Computed values

Calculations on KCu$_4$As$_2$ (R$\bar{3}$m) with r2SCAN meta-GGA yield a per-atom electron population of the occupied K(3p) states of 6.0, an occupied K 3p band centre relative to E$_F$ of -14.82 eV, a per-atom electron population of the occupied Cu(3d) states of 9.8, an occupied Cu 3d band centre relative to E$_F$ of -3.01 eV, a per-atom electron population of the occupied As(4s) states of 1.7 and an occupied As 4s band centre relative to E$_F$ of -11.21 eV.
Calculations on La5Sc3 (Cmmm) with r2SCAN meta-GGA yield a per-atom electron population of the occupied La(5d) states of 2.6, an occupied La 5d band centre relative to E$_F$ of -0.96 eV, a per-atom electron population of the occupied La(4f) states of 0.1, a per-atom electron population of the occupied Sc(3d) states of 1.6 and an occupied Sc 3d band centre relative to E$_F$ of -0.66 eV.
Calculations on Ca2Ni4ZnAs3 (P-4m2) with r2SCAN meta-GGA yield a per-atom electron population of the occupied Ni(3d) states of 9.0, an occupied Ni 3d band centre relative to E$_F$ of -1.98 eV, a per-atom electron population of the occupied Zn(3d) states of 10, an occupied Zn 3d band centre relative to E$_F$ of -7.67 eV, a per-atom electron population of the occupied As(4s) states of 1.7 and an occupied As 4s band centre relative to E$_F$ of -11.96 eV.
With r2SCAN meta-GGA, we obtain for ScPdAs (Pnma) a per-atom electron population of the occupied Sc(3d) states of 1.9, an occupied Sc 3d band centre relative to E$_F$ of -2.80 eV, a per-atom electron population of the occupied Pd(4d) states of 9.2, an occupied Pd 4d band centre relative to E$_F$ of -3.73 eV, a per-atom electron population of the occupied As(4s) states of 1.5 and an occupied As 4s band centre relative to E$_F$ of -12.23 eV.
With r2SCAN meta-GGA, we obtain for LiSr2Pd4As3 (P-4m2) a per-atom electron population of the occupied Pd(4d) states of 9.4, an occupied Pd 4d band centre relative to E$_F$ of -3.24 eV, a per-atom electron population of the occupied As(4s) states of 1.7, an occupied As 4s band centre relative to E$_F$ of -11.47 eV, a per-atom electron population of the occupied As(4p) states of 4.0 and an occupied As 4p band centre relative to E$_F$ of -3.47 eV.
With r2SCAN meta-GGA, we obtain for CuScSnTe$_2$Se (Cmcm) a per-atom electron population of the occupied Cu(3d) states of 9.8, a Cu 3d-band center vs. VBM (occupied states) of -2.31 eV, a per-atom electron population of the occupied Sc(3d) states of 1.7, a Sc 3d-band center vs. VBM (occupied states) of -2.42 eV, a per-atom electron population of the occupied Sn(5s) states of 1.9 and a Sn 5s-band center vs. VBM (occupied states) of -6.26 eV.
Calculations on Hf2Cu3Ga (Fmmm) with r2SCAN meta-GGA yield a per-atom electron population of the occupied Hf(5d) states of 3.2, an occupied Hf 5d band centre relative to E$_F$ of -2.45 eV, a per-atom electron population of the occupied Cu(3d) states of 9.6, an occupied Cu 3d band centre relative to E$_F$ of -3.44 eV, a per-atom electron population of the occupied Ga(4s) states of 1.2 and an occupied Ga 4s band centre relative to E$_F$ of -7.05 eV.
With r2SCAN meta-GGA, we obtain for La$_3$Pd$_3$Au (C2/m) a per-atom electron population of the occupied La(5d) states of 2.1, an occupied La 5d band centre relative to E$_F$ of -2.24 eV, a per-atom electron population of the occupied La(4f) states of 0.2, an occupied La 4f band centre relative to E$_F$ of -2.28 eV, a per-atom electron population of the occupied Pd(4d) states of 9.3 and an occupied Pd 4d band centre relative to E$_F$ of -3.12 eV.
With r2SCAN meta-GGA, we obtain for cubic barium disilicide a per-atom electron population of the occupied Ba(5p) states of 6.0, a Ba 5p-band center vs. VBM (occupied states) of -14.00 eV, a per-atom electron population of the occupied Si(3p) states of 3.3 and a Si 3p-band center vs. VBM (occupied states) of -3.34 eV.
With r2SCAN+U+rVV10, we obtain for monoclinic ordered TiI1.5Br1.5 (Pm) a per-atom electron population of the occupied Ti(3d) states of 2.5, a Ti 3d-band center vs. VBM (occupied states) of -2.11 eV, a per-atom electron population of the occupied I(5p) states of 5.3, an I 5p-band center vs. VBM (occupied states) of -1.97 eV, a per-atom electron population of the occupied Br(4p) states of 5.4 and a Br 4p-band center vs. VBM (occupied states) of -2.91 eV.
With r2SCAN+U, we obtain for MgFe4P12O36 (P1) a per-atom electron population of the occupied Fe(3d) states of 5.8, an occupied Fe 3d band centre relative to E$_F$ of -5.65 eV, a per-atom electron population of the occupied P(3p) states of 1.0, an occupied P 3p band centre relative to E$_F$ of -7.55 eV, a per-atom electron population of the occupied O(2p) states of 4.8 and an occupied O 2p band centre relative to E$_F$ of -5.18 eV.
Calculations on Pd$_3$BBi (Pm$\bar{3}$m) with r2SCAN meta-GGA yield a per-atom electron population of the occupied Bi(6p) states of 2.9 and an occupied Bi 6p band centre relative to E$_F$ of -3.56 eV.